DFT results

When BaCsLiO$_{7}$P$_{2}$ [No. 14] is calculated with DFT (r2SCAN), the elastic constant C$_{44}$ is 25.2 GPa, the elastic constant C$_{55}$ is 18.9 GPa, the elastic constant C$_{66}$ is 12.3 GPa, the elastic constant C$_{15}$ is -0.9 GPa, the elastic constant C$_{25}$ is 3.2 GPa and the elastic constant C$_{35}$ is 3.4 GPa.
When Ca3Zn3S5Se [P3m1] is calculated with B1WC, the calculated smallest direct gap is 2.634 eV.
When Ca$_{6}$O$_{8}$Ti [No. 225] is calculated with RS-DDH, the calculated VBM–CBM gap is 6.20 eV.
When iridarsenite (IrAs2) [P21/c] is calculated with DFT (r2SCAN), the ω$_{LO}$,max is 304 1/cm.